triclinic ordered Sb2Se0.75S2.25 in P-1, No. 2, Sn substituting for Sb (Sn_{Sb}), site multiplicity 2, Wyckoff letter i, coordinates 0.14, 0.82, 0.53 by r2SCAN+rVV10 with HSE06 band edges → luminescence band width at 300 K for capture of an electron by the defect with charge 0 0.36 eV
AuAsO4 in C2/c, Cl on O's site, site 8f at 0.02 0.23 0.07 by r2SCAN with HSE06 band edges (remark: further charges may be stable) → emission FWHM at 300 K for hole capture in charge state 0 0.57 eV
AlTaO4 in C2/m, Si on Al's site by r2SCAN with HSE06 band edges (remark: further charges may be stable) → emission FWHM at 300 K for hole capture in charge state 0 0.70 eV
Al2S3 in I41/amd, P on S's site, site 16h at 0 0.02 0.41 by r2SCAN with HSE06 band edges (remark: further charges may be stable) → luminescence band width at 300 K for capture of an electron by the defect with charge 0 0.50 eV
Ca5Ge3O11 in P-1, Li on Ca's site, site 2i at 0.07 0.45 0.75 by r2SCAN with HSE06 band edges → luminescence band width at 300 K for capture of an electron by the defect with charge 0 0.70 eV
orthorhombic ordered BaSe0.25S0.75 in Cmmm, No. 65, N substituting for S (N_{S}), Wyck. 2d, x/a = 0, y/b = 0, z/c = 0.5 by r2SCAN+rVV10 with HSE06 band edges → emission FWHM at 300 K for hole capture in charge state -1 0.42 eV
corundum-type Mg4Nb2O9, Dy substituting for Mg (Dy_{Mg}), Wyckoff position 4d (1/3, 2/3, 0.31) by r2SCAN with HSE06 band edges (remark: further charges may be stable) → emission FWHM at 300 K for hole capture in charge state 0 0.71 eV
LiAl(NH2)4 in P21/c, Al on Li's site by r2SCAN+rVV10 with HSE06 band edges (remark: further charges may be stable) → emission FWHM at 300 K for hole capture in charge state +1 0.84 eV
β-NaGaO2, Mn substituting for Ga (Mn_{Ga}) by r2SCAN with HSE06 band edges → emission FWHM at 300 K for hole capture in charge state 0 0.70 eV
CaF2 in Fm-3m, Na on Ca's site by DD-RSH-CAM (remark: further charges may be stable) → luminescence band width at 300 K for capture of an electron by the defect with charge 0 1.25 eV
Bi4V2O11 in P-1, O vacancy, site 2i at 0.44 0.81 0.14 by r2SCAN with HSE06 band edges (remark: further charges may be stable) → emission FWHM at 300 K for hole capture in charge state +1 0.56 eV
Lu2Mo3O12 in Pbcn, Ce on Lu's site by r2SCAN with HSE06 band edges → emission FWHM at 300 K for hole capture in charge state 0 0.73 eV